DFT results

Crystal; Symmetry; System; Functional; Result
rutile stannic oxide; -; Al-F pair (Al(Sn)–F(O)); r2SCAN; "ΔE relative to the closest pair (lowest found, q = 0, d = 3.61 Å) 0.43 eV; ΔE relative to the closest pair (lowest found, q = 0, d = 3.81 Å) 0.54 eV; ΔE relative to the closest pair (lowest found, q = 0, d = 4.26 Å) 0.46 eV; ΔE relative to the closest pair (lowest found, q = 0, d = 4.67 Å) 0.46 eV; ΔE relative to the closest pair (lowest found, q = 0, d = 4.83 Å) 0.47 eV"
baddeleyite-type hafnium dioxide; -; Sn-Sr pair (Sn(Hf)–Sr(Hf)); r2SCAN; ΔE relative to the closest pair (lowest found, q = -2, d = 4.54 Å) 0.17 eV
CuAu-I ordered InGaAs2; -; Zn-Zn pair (Zn(Ga)–Zn(Ga)), ordered alloy; r2SCAN; "ΔE relative to the closest pair (lowest found, q = -2, d = 5.87 Å) -0.09 eV; ΔE relative to the closest pair (lowest found, q = -2, d = 5.92 Å) -0.11 eV"
C; Fd-3m; Mg on C's site next to S on C's site; r2SCAN; "ΔE relative to the closest pair (lowest found, q = 0, d = 2.52 Å) 1.83 eV; ΔE relative to the closest pair (lowest found, q = 0, d = 2.95 Å) 2.75 eV; ΔE relative to the closest pair (lowest found, q = 0, d = 3.56 Å) 3.31 eV"